Rb2SnBr2Cl4 (space group I4/mmm); PBEsol; volume of the conventional unit cell 545.7 Å³; number of atoms in the cell 18; volume per atom 30.32 Å³
Y3Ni3BiSb2 (space group Imm2); r²SCAN; unit cell volume (18 atoms) 387.7 Å³
CsKNa2C4 (space group Pmm2); r²SCAN; unit-cell volume 176.0 Å³; number of formula units Z 1
HfAlSi (space group Fdd2); HSE12s+SOC; volume of the unit cell 415.3 Å³; number of atoms in the cell 24
α-sodium aluminum dioxide (space group R-3m); LDA+U; conventional cell volume (hexagonal axes) 110.2 Å³; number of formula units Z 3; volume per atom 9.183 Å³
Cd4SSe2Te (space group R3m); Stillinger-Weber (force field); cell volume (hexagonal axes) 681.3 Å³; number of formula units Z 3; volume per atom 28.39 Å³
Ru2IrZnSi2 (space group P-3m1); r²SCAN; unit cell volume (Z = 1) 76.14 Å³
Hf4AlGa (space group I422); SevenNet-l3i5 (machine-learned potential); conventional cell volume (12 atoms) 240.6 Å³
Cu3S2F2 (space group P21/c); r²SCAN; unit cell volume 216.9 Å³; number of formula units Z 2
CsPbClI2 (space group Pmmm); PET-OMAD-S (machine-learned potential); unit cell volume 210.3 Å³; number of formula units Z 1; volume per atom 42.07 Å³
Ti4NbTe4 (space group I4/m); r²SCAN; unit cell volume (18 atoms) 394.9 Å³
GaAlSb2 (space group P-4m2); r²SCAN; conventional cell volume (4 atoms) 116.6 Å³
Zr2Nb2Mn6ZnGa (space group P-3m1); r²SCAN; volume of the unit cell (12 atoms) 189.6 Å³
molybdenum digermanide (space group Pnma); PBEsol; unit-cell volume (Z = 4) 185.6 Å³; volume per atom 15.47 Å³
α-PbO2-type germanium(IV) oxide; r²SCAN; volume of the conventional unit cell 109.6 Å³; number of formula units Z 4
AgTlSe (space group Pnma); r²SCAN; unit cell volume (Z = 4) 297.2 Å³
TiBrCl (space group P4/nmm); LDA; cell volume (Z = 2) 122.8 Å³
MgSbTe2I (space group C2/m); HSE06; volume of the conventional unit cell (Z = 4) 667.1 Å³
Ba2CuMoO6 (space group C2); r²SCAN+U; unit cell volume (40 atoms) 555.2 Å³; volume per atom 13.88 Å³
oxygen difluoride (space group Pnma); r²SCAN+rVV10; volume of the conventional unit cell 157.0 Å³; number of formula units Z 4
SnSi3C4 (space group P-43m); PBEsol; unit-cell volume (8 atoms) 92.53 Å³; volume per atom 11.57 Å³
Sr2PbSe3 (space group P-3m1); r²SCAN; conventional cell volume (6 atoms) 183.5 Å³
C7H6N4 (space group P21/c); r²SCAN+rVV10; unit cell volume (68 atoms) 652.8 Å³; volume per atom 9.600 Å³
RbMn3O6 (space group Cmcm); r²SCAN+rVV10; cell volume V (Z = 4) 574.0 Å³
Ta2Se5 (space group Pmmn); r²SCAN+D3(BJ); volume of the unit cell (14 atoms) 446.6 Å³
trirubidium arsenide (space group P63/mmc); r²SCAN; cell volume V (8 atoms) 343.9 Å³; volume per atom 42.99 Å³
CoGa2Se4 (space group I-42m); r²SCAN+rVV10; conventional cell volume 326.2 Å³; number of formula units Z 2
CsNdS2 (space group P63/mmc); r²SCAN; cell volume 250.9 Å³; number of formula units Z 2; volume per atom 31.36 Å³
trimagnesium diantimonide (space group P-3m1); r²SCAN; volume of the conventional unit cell (Z = 1) 130.9 Å³
Ca2Au2SeTeF2 (space group P4mm); LDA; unit-cell volume 145.4 Å³; number of formula units Z 1; volume per atom 18.17 Å³
KAgZn3S2O2 (space group Cm); PBEsol; unit-cell volume (Z = 2) 297.8 Å³
NbPtSi (space group Pnma); HSE12; unit cell volume 179.7 Å³; number of atoms in the cell 12; volume per atom 14.98 Å³